Calculated properties

Compound; Symmetry; Functional; Remark; Result
HfGe; Fm-3m; DFT-PBEsol; -; enthalpy of formation -0.65 eV per atom
RbMnPuS3; Cmcm; r²SCAN+rVV10; -; "convex hull distance ΔE_hull 24 meV atom⁻¹; cohesive energy per atom 4.54 eV per atom; ρ_calc 5.03 g/cm3; formation enthalpy with spin-orbit coupling -1.653 eV per atom"
orthorhombic GaZnV6; No. 38; DFT-r2SCAN; metallic, and in good metals electrons carry most of the heat; "K/μ 2.40; speed of sound (longitudinal) 5.90 km/s; speed of sound (transverse waves) 3.05 km/s; vm 3.42 km/s; Debye temperature TD 427 K; minimum lattice thermal conductivity 1.2 W/(m K)"
hexagonal MnNb2Si3; No. 194; DFT-r2SCAN; -; site-averaged Mn spin moment (incl. induced contributions) 1.1 μB